compound & space group & case & theory & result \\
\hline
SrMo₂O₄(AsO₄)₂ & #14 & T = 300 K & DFT-r2SCAN & median heat-carrier speed in the most thermally conductive direction 1.6 km/s; median lifetime of heat-carrying phonons along the direction of highest thermal conductivity 2.2 ps \\
BaAu₂GeS₄ & #20 & T = 300 K & DFT-r2SCAN & median group velocity of heat-carrying phonons along the direction of lowest thermal conductivity 0.82 km/s; median lifetime of the phonons responsible for heat conduction along the hardest heat-flow direction 12 ps \\
Sm2Ta2O7Cl2 & C2/m & at 300 K & DFT-r2SCAN & median heat-carrier speed in the most thermally conductive direction 2.4 km/s; median lifetime of heat-carrying phonons along the direction of highest thermal conductivity 6.0 ps \\
ZrW2O8 & C2/m & at 300 K & r2SCAN+rVV10 & median heat-carrier speed in the most thermally conductive direction 1.9 km/s; median lifetime of heat-carrying phonons along the direction of highest thermal conductivity 4.8 ps \\
IrSbS₄ & #12 & T = 600 K & r2SCAN+rVV10 & median group velocity of heat-carrying phonons along the direction of lowest thermal conductivity 1.1 km/s; median lifetime of the phonons responsible for heat conduction along the hardest heat-flow direction 46 ps \\
K₃LiIrO₄ & #15 & T = 300 K & DFT-r2SCAN & median heat-carrier speed in the most thermally conductive direction 2.0 km/s; median lifetime of heat-carrying phonons along the direction of highest thermal conductivity 2.7 ps \\
TlBS₂ & #166 & T = 300 K & DFT-r2SCAN & median heat-carrier speed in the most thermally conductive direction 1.2 km/s; median lifetime of heat-carrying phonons along the direction of highest thermal conductivity 2.3 ps \\
PbAlIO₆ & #149 & T = 300 K & DFT-r2SCAN & median group velocity of heat-carrying phonons along the direction of lowest thermal conductivity 1.9 km/s; median lifetime of the phonons responsible for heat conduction along the hardest heat-flow direction 13 ps \\
BaCO₃ & #160 & T = 300 K & DFT-r2SCAN & v_median of heat-carrying phonons 2.3 km/s \\
BiSiSe3 & R-3 & at 300 K & r2SCAN+rVV10 & median heat-carrier speed in the most thermally conductive direction 1.5 km/s; median lifetime of heat-carrying phonons along the direction of highest thermal conductivity 27 ps \\
RbNiCl₃ & #194 & T = 300 K & r2SCAN+U & median group velocity of heat-carrying phonons along the direction of lowest thermal conductivity 1.5 km/s; median lifetime of the phonons responsible for heat conduction along the hardest heat-flow direction 3.0 ps \\
α-AgF2 & Pbca & at 300 K & DFT-r2SCAN & median heat-carrier speed in the most thermally conductive direction 1.6 km/s; median lifetime of heat-carrying phonons along the direction of highest thermal conductivity 3.2 ps \\
orthorhombic SrCuO₂ & - & T = 600 K & DFT-r2SCAN & median group velocity of heat-carrying phonons along the direction of lowest thermal conductivity 2.0 km/s; median lifetime of the phonons responsible for heat conduction along the hardest heat-flow direction 3.9 ps \\
Ba₂ScAlTe₅ & #36 & T = 300 K & r2SCAN+rVV10 & median heat-carrier speed in the most thermally conductive direction 1.3 km/s; median lifetime of heat-carrying phonons along the direction of highest thermal conductivity 9.7 ps \\
Na₂Mg₂FeH₈ & #55 & T = 300 K & DFT-r2SCAN & v_median of heat-carrying phonons 3.6 km/s \\
SbAsP2 & Cm & at 600 K & r2SCAN+rVV10 & median heat-carrier speed in the most thermally conductive direction 2.1 km/s; median lifetime of heat-carrying phonons along the direction of highest thermal conductivity 9.6 ps \\
BaCo(SO₄)₂ & #2 & T = 300 K & r2SCAN+U & v_median of heat-carrying phonons 2.1 km/s \\
CuSbS₃ & #148 & T = 600 K & r2SCAN+rVV10 & median group velocity of heat-carrying phonons along the direction of lowest thermal conductivity 1.6 km/s; median lifetime of the phonons responsible for heat conduction along the hardest heat-flow direction 24 ps \\
dolomite-type BaSn(BO₃)₂ & - & T = 600 K & DFT-r2SCAN & median group velocity of heat-carrying phonons along the direction of lowest thermal conductivity 1.7 km/s; median lifetime of the phonons responsible for heat conduction along the hardest heat-flow direction 4.6 ps \\
TiGeTe6 & C2/m & at 600 K & r2SCAN+rVV10 & median group velocity of heat-carrying phonons along the direction of lowest thermal conductivity 1.0 km/s; median lifetime of the phonons responsible for heat conduction along the hardest heat-flow direction 30 ps \\
GePS & #52 & T = 300 K & r2SCAN+rVV10 & median heat-carrier speed in the most thermally conductive direction 2.5 km/s; median lifetime of heat-carrying phonons along the direction of highest thermal conductivity 23 ps \\
Fe₂SeS & #99 & T = 300 K & r2SCAN+rVV10 & median group velocity of heat-carrying phonons along the direction of lowest thermal conductivity 1.1 km/s; median lifetime of the phonons responsible for heat conduction along the hardest heat-flow direction 40 ps \\
α-AlPO₄ & - & T = 300 K & DFT-r2SCAN & v_median of heat-carrying phonons 2.9 km/s \\
BaYCuTe₃ & #63 & T = 300 K & r2SCAN+rVV10 & median group velocity of heat-carrying phonons along the direction of lowest thermal conductivity 1.5 km/s; median lifetime of the phonons responsible for heat conduction along the hardest heat-flow direction 21 ps \\
GaCrSe₃ & #62 & T = 600 K & DFT-r2SCAN & median group velocity of heat-carrying phonons along the direction of lowest thermal conductivity 1.5 km/s; median lifetime of the phonons responsible for heat conduction along the hardest heat-flow direction 46 ps \\
SrPtRuO₆ & #149 & T = 600 K & DFT-r2SCAN & median group velocity of heat-carrying phonons along the direction of lowest thermal conductivity 1.5 km/s; median lifetime of the phonons responsible for heat conduction along the hardest heat-flow direction 6.0 ps \\
CsHoSiS₄ & #19 & T = 600 K & r2SCAN+rVV10 & median heat-carrier speed in the most thermally conductive direction 1.2 km/s; median lifetime of heat-carrying phonons along the direction of highest thermal conductivity 3.7 ps \\
GeSeS & Pmm2 & at 300 K & r2SCAN+rVV10 & median heat-carrier speed in the most thermally conductive direction 3.8 km/s; median lifetime of heat-carrying phonons along the direction of highest thermal conductivity 10 ps \\
α-LaB₃O₆ & - & T = 600 K & DFT-r2SCAN & median heat-carrier speed in the most thermally conductive direction 3.2 km/s; median lifetime of heat-carrying phonons along the direction of highest thermal conductivity 0.57 ps \\
VCl₃ & #2 & T = 600 K & r2SCAN+U+rVV10 & median heat-carrier speed in the most thermally conductive direction 2.2 km/s; median lifetime of heat-carrying phonons along the direction of highest thermal conductivity 3.3 ps \\
Rb₂LiLa(BO₃)₂ & #14 & T = 300 K & DFT-r2SCAN & v_median of heat-carrying phonons 2.0 km/s \\
2H-WSe2 & P63/mmc & at 600 K & r2SCAN+rVV10 & median heat-carrier speed in the most thermally conductive direction 2.2 km/s; median lifetime of heat-carrying phonons along the direction of highest thermal conductivity 23 ps \\